Computed values

Nb₃Si₂(110) grown on MgCl₂(0001) | r2SCAN+rVV10 (remark: this method failed a lab check: work of separation) | ideal work of separation 0.254 J m⁻²